Computed values

Boltzmann transport at a constant relaxation time (r2SCAN's bands fitted to HSE06's, with spin-orbit coupling) gives ordered Cd0.5Zn0.5As (Pca21, #29) (temperature: 600, bands: hse06, doping: 19) a Seebeck coefficient at 600 K and a hole concentration of 10¹⁹ cm⁻³ in the constant relaxation time approximation of 302 μV/K, a conductivity mass of holes (p = 10¹⁹ cm⁻³, T = 600 K) of 0.46 m_0, a hole Fermi-surface complexity factor (carrier density 10¹⁹ cm⁻³, T = 600 K) of 1.2, a (S²σ)_max for hole doping (CRTA, τ = 10 fs, T = 600 K) of 10.0 μW/(cm K²), a peak thermoelectric power factor (PF) for holes along the most favourable axis at 600 K with a constant relaxation time of 10 fs of 14.0 μW/(cm K²) and a p-type PF_best/PF_worst at 600 K and the optimal doping for the best axis of 2.6.